We ran HSE06 hybrid DFT on ordered Ge0.25Si0.75 (P3m1) ((0001) plane strained biaxially by +2.4%) and found that its computed E_g^dir is 0.953 eV.
We ran GW (G0W0@r2SCAN) on BeHg3S4 (I-42m) and found that its computed E_g^dir is 1.314 eV.